Calculated properties

Formula	Symmetry	Theory	Calculated band-gap deformation potential dE_g/d ln V [eV]	Calculated logarithmic volume derivative of the minimum direct bandgap [eV]
monoclinic iodine(V) oxide	P21/c, no. 14	r²SCAN	-0.01	-0.05
monoclinic AsAuF6	C2/c, no. 15	r²SCAN	2.37	2.05